Crystal	Symmetry	Functional	a-axis electrical conductivity per relaxation time σ/τ of the undoped material at 300 K [×10¹⁸ per Ω m s]	a-axis electrical conductivity per relaxation time σ/τ of the undoped material at 600 K [×10¹⁸ per Ω m s]	a-axis electrical conductivity per relaxation time σ/τ of the undoped material at 900 K [×10¹⁸ per Ω m s]	Conductivity-to-relaxation-time ratio (undoped, c direction, 300 K) [×10¹⁸ per Ω m s]	Conductivity-to-relaxation-time ratio (undoped, c direction, 600 K) [×10¹⁸ per Ω m s]	Conductivity-to-relaxation-time ratio (undoped, c direction, 900 K) [×10¹⁸ per Ω m s]
tetragonal Ca$_2$ZnSbN	P4/mmm	HSE06 with spin–orbit coupling	30	30	31	88	91	97